[r2SCAN meta-GGA] LaMnRuGe2 (I-4m2): log moment slope with log volume = 0.85, hydrostatic bulk modulus = 108 GPa
[r2SCAN meta-GGA] MnFe15 (Pm-3m): log moment slope with log volume = 0.74, hydrostatic bulk modulus = 157 GPa
[r2SCAN meta-GGA] Ba6RhAg (R-3): log moment slope with log volume = -0.21, hydrostatic bulk modulus = 12.1 GPa
[r2SCAN meta-GGA] La4Rh (I41/amd): log moment slope with log volume = 3.00, hydrostatic bulk modulus = 33.3 GPa
[r²SCAN+U+rVV10] lead manganite (P2/c): log moment slope with log volume = -0.35, hydrostatic bulk modulus = 33.5 GPa
[r2SCAN meta-GGA] VCo2Ni (P4/mmm): log moment slope with log volume = 3.23
[r2SCAN meta-GGA] LuCoSi (Pnma): log moment slope with log volume = 4.39, hydrostatic bulk modulus = 121 GPa
[r2SCAN meta-GGA] CeRhSn2 (Cmcm): log moment slope with log volume = 0.59, hydrostatic bulk modulus = 89.6 GPa
[r2SCAN meta-GGA] BaMgIrAl2 (P4/mmm): log moment slope with log volume = 3.47, hydrostatic bulk modulus = 70.9 GPa
[r2SCAN meta-GGA] Sc2FePt9 (P4/mmm): log moment slope with log volume = 0.64, hydrostatic bulk modulus = 228 GPa
[r²SCAN+U] Ag3CrF7 (Cm): log moment slope with log volume = 0.07, hydrostatic bulk modulus = 57.8 GPa
[r2SCAN meta-GGA] Ag3CuF6 (R-3): log moment slope with log volume = 0.32, hydrostatic bulk modulus = 50.4 GPa
[r2SCAN meta-GGA] V2Fe3Zn (P4/mmm): log moment slope with log volume = 1.94, hydrostatic bulk modulus = 132 GPa
[r2SCAN meta-GGA] Ba6MgPd (Amm2): log moment slope with log volume = 0.14, hydrostatic bulk modulus = 10.3 GPa
[r2SCAN meta-GGA] Ag4MnSe4 (I-42m): log moment slope with log volume = 0.71, hydrostatic bulk modulus = 44.1 GPa
[r2SCAN meta-GGA] AgPtAsO6 (P-31c): log moment slope with log volume = -5.43, hydrostatic bulk modulus = 107 GPa